Crystal & Symmetry & Functional & Remark & Result & measured \\
\hline
TiO2-II & Pbcn & r2SCAN & - & high-frequency dielectric constant 6.69; ionic dielectric constant 58.1; refractive index n 2.59; linear birefringence 0.251; R (below E$_g$) 0.196; α$_e$ 4.79 Å³ per formula unit & TiO2 (phase not stated): refractive index 2.6 (at 1060 nm, 298 K); TiO2 (rutile, P42/mnm): electronic permittivity 7.37 (weighted mean over directions), size of the birefringence 0.29 (at 589 nm) \\
orthorhombic LuO$_3$Y & Pnma, no. 62 & r2SCAN & has imaginary modes & high-frequency dielectric constant 4.13; refractive index n 2.03; linear birefringence 0.056; R (below E$_g$) 0.116; α$_e$ 8.22 Å³ per formula unit; max. polar LO freq. 657 cm^-1 & - \\
orthorhombic chromium(III) oxychloride (CrOCl) & Pmmn, no. 59 & r²SCAN+U+rVV10 and HSE06 & - & high-frequency dielectric constant 4.04; ionic dielectric constant 2.56; refractive index n 2.01; linear birefringence 0.289; R (below E$_g$) 0.113; α$_e$ 5.70 Å³ per formula unit & - \\
orthorhombic Al$_5$As$_2$PSe$_3$ & Pmm2, no. 25 & r2SCAN & - & high-frequency dielectric constant 6.54; ionic dielectric constant 2.45; refractive index n 2.56; linear birefringence 0.015; R (below E$_g$) 0.192; α$_e$ 40.2 Å³ per formula unit & - \\
tetragonal Ca$_{11}$O$_{18}$SSi$_4$ & I4/mmm, no. 139 & r2SCAN & has imaginary modes & high-frequency dielectric constant 3.13; refractive index n 1.77; linear birefringence 0.014; R (below E$_g$) 0.077; α$_e$ 47.5 Å³ per formula unit; max. polar LO freq. 985 cm^-1 & Ca11O18SSi4 (jasmundite, I-4m2): refractive index 1.75 (at 589 nm) \\
orthorhombic Al$_2$Ca$_3$P$_4$ & Pnnm, no. 58 & HSE06 & - & high-frequency dielectric constant 7.34; refractive index n 2.71; linear birefringence 0.079; R (below E$_g$) 0.212; α$_e$ 32.5 Å³ per formula unit & - \\
monoclinic Ba$_2$F$_{10}$Mg$_2$Mn & C2/m, no. 12 & HSE06 & - & high-frequency dielectric constant 2.23; refractive index n 1.49; linear birefringence 0.010; R (below E$_g$) 0.039; α$_e$ 14.3 Å³ per formula unit & - \\
double perovskite BiLuO$_6$Sr$_2$ & - & r2SCAN & - & high-frequency dielectric constant 4.38; ionic dielectric constant 14.0; refractive index n 2.09; linear birefringence 0.013; R (below E$_g$) 0.125; α$_e$ 18.3 Å³ per formula unit & - \\